Simulation summary

Q: What does HSE06 give for Sc(C<sub>2</sub>H<sub>3</sub>O<sub>3</sub>N<sub>2</sub>)(OH)F (Cc)?
A: The theoretical VBM–CBM gap is 6.20 eV.